* MoMgCa2N4 (space group Pmn2_1), conduction electrons: HSE06 + SOC S at carrier concentration 1e+18 cm⁻³ and T = 300 K -650 μV K⁻¹, S at carrier concentration 1e+19 cm⁻³ and T = 300 K -452 μV K⁻¹, S at carrier concentration 1e+20 cm⁻³ and T = 300 K -255 μV K⁻¹, S at carrier concentration 1e+21 cm⁻³ and T = 300 K -91 μV K⁻¹
* CdMgTl2Br6 (space group R-3): r2SCAN+rVV10 shifted to the HSE06 gap E_onset (direct absorption, α = 1/μm) 3.66 eV, computed absorption onset relative to the band gap 0.40 eV, E_onset (direct absorption, α = 10/μm) 4.79 eV, direct optical absorption coefficient α at λ = 589 nm 0.00 per μm, photovoltaic efficiency limit of a 0.5 μm film from direct optical transitions 0.6 %
* InPd2Ba5 (space group I4/mcm): r²SCAN μ_In -0.04 μB
* platinum(IV) sulfide (space group R-3m), at 8 GPa: HSE06+D3 computed minimum direct band gap 1.827 eV
* titanium sesquioxide (space group C2/c): r2SCAN+U+rVV10 mass density 4.49 g/cm³ [experiment: Ti2O3 (R-3c): density 4.53 g/cm³ (298 K)]
* Y2FePt4Si3 (space group P-4m2): r²SCAN elastic constant C11 243 GPa, elastic constant C12 95.3 GPa, elastic constant C13 143 GPa, elastic constant C33 247 GPa, elastic constant C44 66.8 GPa, elastic constant C66 12.1 GPa
* CuPtPdNi (space group P4mm): r2SCAN + SOC m_orb(Ni) for M ∥ c 0.051 μB, m_orb(Cu) for M ∥ c -0.003 μB
* Be7HgS5Se3 (space group P3m1): HSE mean atomic volume 16.5 Å³/atom
* Y2SeS(01-18) surface (space group R3m): r²SCAN surface energy 0.97 J m-2
* 2H-molybdenum disulphide (space group P6_3/mmc), K_Mo defect, in the growth that favours it most: r2SCAN+rVV10 with HSE06 band edges (remark: further charges may be stable) energy of formation for net charge 0 with the electron chemical potential at the VBM 7.21 eV, energy of formation for net charge -1 with the electron chemical potential at the VBM 7.60 eV, energy of formation for net charge -2 with the electron chemical potential at the VBM 8.28 eV, energy of formation for net charge -3 with the electron chemical potential at the VBM 9.68 eV
* WZrMn2O8 (space group Cmmm): r2SCAN + SOC orbital moment of Mn with magnetisation in the [0.01 1 0] direction -0.027 μB, orbital moment of Mn with magnetisation in the [1 −0.01 0] direction -0.003 μB
* Pt7Co5(001) surface (space group Cm), top layer 3 Pt, then Co2Pt: r²SCAN WF 5.50 eV